Simulation summary

At the DFT-r2SCAN level, Nb₀.₂₆Pb₀.₁₆Te₀.₅₈Ox glass (remark: a learned potential made the glass) shows a static dielectric constant of 24.504.
At the r2SCAN+rVV10 level, Hg₂TlBr (space group Cmcm) shows a states at the Fermi level of 0.099 per eV per atom.
According to DFT (LDA), CBrN (space group P4/nmm) (under 1.5 GPa) has a calculated smallest direct gap of 5.298 eV.
At the DFT-r2SCAN level, ordered Sc₄.₅Al₁.₅N (space group P3̄m1) shows a density of 3.29 g/cm³, an energy above competing phases of 35 meV/atom, a cohesive energy of 4.94 eV/atom and a states at Fermi level of 0.75 per eV per atom.
According to DFT-r2SCAN, a (101̄1)-oriented surface of hcp elemental thallium (Tl-terminated, with Tl beneath) has an outer atoms move out from slab middle (Tl) of -0.41 Å.
According to DFT-r2SCAN, Sc₃PdAg₂ (space group P4/mmm) has a mean Bader basin volume (Sc) of 11.7 Å³, a mean Bader basin volume (Pd) of 26.2 Å³ and a mean Bader basin volume (Ag) of 27.0 Å³.
According to r2SCAN + SOC, Ba₂ZrTiS₆ (space group R3̄m) (remark: The undoped crystal's own electrons and holes change the coefficient by 10 μV/K or more up to 10¹⁸ per cm³ at 300 K, up to 10¹⁹ at 600 K and up to 10²⁰ at 900 K, and the second set's often at heavier doping and lower temperature too. Those values, of which some even have their sign reversed, hang on the gap, and on giving electrons and holes the same relaxation time. r2SCAN usually makes a gap too narrow. HSE06 gives these bands a gap of 0.64 eV) has a undoped Seebeck coefficient (a, 300 K) of -74 μV/K, a undoped Seebeck coefficient (a, 600 K) of -24 μV/K, a undoped Seebeck coefficient (c, 300 K) of -280 μV/K, a undoped Seebeck coefficient (c, 600 K) of -195 μV/K and a undoped Seebeck coefficient (c, 900 K) of -150 μV/K.
At the r2SCAN+U+rVV10 level, Cs₃Mn₂Br₈ (space group R3̄m) shows a net moment of 0.69 μB per atom.
According to DFT-r2SCAN, ordered Mg₀.₅Zn₀.₅Sn (space group P4/mmm) has a field gradient Vzz (Mg) of -0.23 ×10²¹ V/m², a field gradient's asymmetry (Mg) of 0.00, a quadrupole coupling size (Mg) of 1.09 MHz, a highest NQR line (Mg) of 0.327 MHz, a field gradient Vzz (Zn) of -0.05 ×10²¹ V/m² and a field gradient's asymmetry (Zn) of 0.00.
According to r2SCAN+U, Ca₂FeIrO₆ (space group C2/m) has a resistivity times mean free path along worst axis of 33.4 ×10⁻¹⁶ Ω m² and a spin polarisation of current of -100 %.
At the r2SCAN+rVV10 level, Cs₄Te₂Se₃S (space group Pm) shows a density of 4.79 g/cm³, an energy above competing phases of 24 meV/atom and a cohesive energy of 2.95 eV/atom.
According to r2SCAN+rVV10, BaSrZnP2 (space group Cmc21) has a bulk modulus of 49 GPa.
At the DFT-r2SCAN level, Cr₃GeN (space group Cmcm) shows an energy of formation of -0.33 eV per atom.
According to DFT-HSE06, Fr₂LiGdI₆ (space group Fm3̄m) has a calculated band gap of 3.80 eV.
At the DFT-r2SCAN level, Ho₃Pt (space group Pnma) shows a states at the Fermi level per eV per atom of its element (Ho 5d) of 0.95 and a states at the Fermi level per eV per atom of its element (Pt 5d) of 0.14.
According to DFT-HSE06, La2PbO (space group P4/nmm) has a density of 7.77 g/cm³ and an energy above competing phases of 10 meV/atom.
At the DFT-r2SCAN level, Cu2TiO5 (space group P21/m) shows a density of 5.14 g/cm³, an energy above competing phases of 199 meV/atom and a cohesive energy of 4.77 eV/atom.
At the DFT-r2SCAN level, YAg₃F₇ (space group Cm) (remark: has imaginary modes) shows a most imaginary phonon frequency of -68 cm-1.
At the DFT-r2SCAN level, Lu₅Y₃O₁₂ (space group I2₁2₁2₁) shows an elastic constant (C44) of 80.2 GPa, an elastic constant (C55) of 80.8 GPa and an elastic constant (C66) of 79.6 GPa.
According to rigid-ion Morse (force field), ZrSnO₄ (space group I4₁md) has an energy of mixing from SnO2 and ZrO2 in the P42/mnm structure of 3.645 meV/atom.
According to DFT-r2SCAN, Sc₂Pd₃Ag₃ (space group P6₃/mmc) has a mean Bader charge (Sc) of 1.65 e, a mean Bader charge (Pd) of -0.67 e and a mean Bader charge (Ag) of -0.44 e.
At the r2SCAN+rVV10 level, SrAu₂S₂ (space group I4₁/amd) (for T = 300 K) shows a frequency below which heat is carried (50%) of 35 cm-1 and a frequency below which heat is carried (90%) of 85 cm-1.
According to DFT-r2SCAN, VCrIr₆ (space group P6̄m2) has a bulk modulus of 328 GPa.
According to DFT-r2SCAN, Pd₃B/AlP (110) has an interface energy of 0.30 J/m².
According to r2SCAN+rVV10, NaOsCl₅ (space group C2/c) has a net moment of 0.00 μB per atom.
According to DFT-r2SCAN, Ti₄SnP₂S (space group P6̄m2) has a calculated band gap of 0.00 eV.
According to DFT (LDA), MgHfPd₂ (space group Fm3̄m) has a volume of 16.2 Å³ per atom.
According to DFT-r2SCAN, HfZrBiP (space group P6̄m2) has a bulk modulus of 116 GPa.
At the DFT-r2SCAN level, Hf₂ZrGaC (space group Cmcm) shows a shear modulus of 106 GPa and a Young's modulus of 257 GPa.
According to DFT-r2SCAN, MgNi₄Zn₈ (space group I4/mmm) has a field gradient Vzz (Mg) of 0.78 ×10²¹ V/m², a field gradient's asymmetry (Mg) of 0.00, a quadrupole coupling size (Mg) of 3.78 MHz, a highest NQR line (Mg) of 1.13 MHz, a field gradient Vzz (Ni) of -3.12 ×10²¹ V/m² and a field gradient's asymmetry (Ni) of 0.21.
According to Eliashberg theory (on r2SCAN's linear response, with PBEsol's spin-orbit correction), Hf2Ge (space group I4/mcm) has a Sommerfeld coefficient γ in r2SCAN, with any correction for spin-orbit coupling of 4.03 mJ/(mol K²), a superconducting temperature by anisotropic Eliashberg theory in r2SCAN, with any correction for spin-orbit coupling of 0.0 K, an electron-phonon coupling λ of 0.32, a superconducting temperature by isotropic Eliashberg theory in r2SCAN, with any correction for spin-orbit coupling of 0.0 K, a product of λ and the phonons' mean square energy in r2SCAN, with any correction for spin-orbit coupling of 80 meV² and a logarithmic mean energy of the phonons that couple of 14.3 meV.
At the r2SCAN+U level, Mn₂O(PO₄) (space group Pnnm) shows a calculated band gap of 0.85 eV.